compound & symmetry & functional & bulk modulus [GPa] & experiment \\
\hline
HfZrPd2 & Amm2 & DFT-r2SCAN & 153 & - \\
Hf4AuIn & P4/mmm & DFT-r2SCAN & 117 & - \\
orthorhombic MgCuAl & #74 & DFT-r2SCAN & 92 & - \\
trigonal Hf$_{3}$TiSn$_{2}$C$_{2}$ & #156 & DFT-r2SCAN & 145 & - \\
orthorhombic MnGaSe$_{3}$ & #36 & r²SCAN+rVV10 & 37 & - \\
ZnMnS2 & P3m1 & r²SCAN+U & 68 & - \\
Y5CoTe4 & I4/m & r²SCAN+rVV10 & 56 & - \\
cubic RhIrZnGe & #216 & DFT-r2SCAN & 225 & - \\
cubic Laves phase YNi$_{2}$ & - & DFT-r2SCAN & 129 & - \\
monoclinic C$_{4}$H$_{2}$ON$_{3}$ClF$_{6}$ & #14 & r²SCAN+D4 & 5 & - \\
tetragonal CoIn$_{3}$ & #136 & DFT-r2SCAN & 83 & - \\
monoclinic La$_{4}$Ir$_{2}$S & #12 & DFT-r2SCAN & 45 & - \\
cubic europium hexaboride & #221 & DFT-r2SCAN & 158 & bulk modulus 157 GPa (single crystal, 298 K, X-ray compression) \\
tetragonal Cs$_{2}$TeCl$_{4}$I$_{2}$ & #87 & DFT-PBEsol & 11 & - \\
InMo3Se3 & P63/m & DFT-r2SCAN & 40 & - \\
Ca2FeIrO6 & P21/c & r²SCAN+U & 176 & - \\